Computed values

Compound & Symmetry & System & Method & Remark & Formation enthalpy [eV] \\
\hline
Ag2CuPS4 & I-4 & neutral P vacancy, P-rich & r2SCAN & - & 3.30 \\
Pt$_{2}$Cu$_{3}$Zn$_{3}$ & #47 & V$_\text{Zn}^{×}$ defect (site 1 of 3), 32-atom supercell, elemental reference states & r2SCAN+SOC & doubtful: it includes the strain energy of another functional's geometry & 1.60 \\